Simulation summary

BaSrPd2As4 (space group Amm2) was studied in DFT (r2SCAN) (remark: metallic, and in good metals electrons carry most of the heat), where its K/G equals 2.54, its speed of sound (longitudinal) equals 4.09 km/s, its sound velocity v_T (shear mode) equals 2.08 km/s, its average acoustic velocity equals 2.33 km/s, its Debye temperature θ_D equals 244 K and its theoretical minimum κ_L equals 0.57 W/(m·K).
Within DFT (r2SCAN), SrPd2Ga2 (space group No. 129) (remark: metallic, and in good metals electrons carry most of the heat) is found to have a K/G of 4.22, a speed of sound (longitudinal) of 3.96 km/s, a sound velocity v_T (shear mode) of 1.68 km/s, an average acoustic velocity of 1.90 km/s, a Debye temperature θ_D of 209 K and a theoretical minimum κ_L of 0.55 W/(m·K).